First-principles data

- C22H16CoN14S2 (P-1, triclinic): r²SCAN+rVV10 width of the fully spin-polarized energy window below the VBM 0.62 eV, opposite-spin conduction band edge above the CBM 0.73 eV